{"formula": "CaMgO7Si2Sr", "sg": "P2_1", "xc": "r2SCAN", "average on-site force constant of Sr [N/m]": 113, "average on-site force constant of Ca [N/m]": 103, "average on-site force constant of Mg [N/m]": 241, "average on-site force constant of Si [N/m]": 765, "average on-site force constant of O [N/m]": 300}
{"formula": "AuLaS3Sr", "sg": "P2_1/m", "xc": "r2SCAN+rVV10", "me* [m_e]": 0.41}
{"formula": "Ba2GdNpO6", "sg": "Fm-3m", "xc": "r2SCAN+U", "mean Bader atomic volume of barium [Å^3]": 25.0, "mean Bader atomic volume of gadolinium [Å^3]": 13.8, "mean Bader atomic volume of neptunium [Å^3]": 14.5, "mean Bader atomic volume of oxygen [Å^3]": 15.2}
{"formula": "BeMg5NiO8", "sg": "Immm", "xc": "HSE12", "computed energy band gap [eV]": 3.79}
{"formula": "Nb2SiTe4", "sg": "P-1", "xc": "r2SCAN+rVV10", "K0 [GPa]": 41}
{"formula": "Co4Fe7Ga", "sg": "P4/mmm", "xc": "r2SCAN", "mean atomic volume [A^3/atom]": 11.7}
{"formula": "Si0.8Nb0.2O2.1–GaN interface", "xc": "dielectric-dependent PBE0", "remark": "a learned potential made the glass", "computed insulator bandgap Eg [eV]": 7.522}
{"formula": "La6CoIr2", "sg": "P21/c", "xc": "r2SCAN", "La 5d partial density of states at the Fermi level per eV per La atom": 1.08, "La 4f partial density of states at the Fermi level per eV per La atom": 0.096, "Co 3d partial density of states at the Fermi level per eV per Co atom": 0.38, "Ir 5d partial density of states at the Fermi level per eV per Ir atom": 0.20}